crystal, symmetry, theory, distance from the electrons' edge to the other spin's [eV], electrons' distance to the next band at their edge [eV], "holes' least distance to the next band, among the states near their edge [eV]", hole mass in the lightest direction [mₑ], hole mass in the heaviest direction [mₑ], distance from the holes' edge to the other spin's [eV]
Ge3S2Te, #156, r2SCAN, 0.00, 0.50, 0.70, 0.26, 0.46, 0.00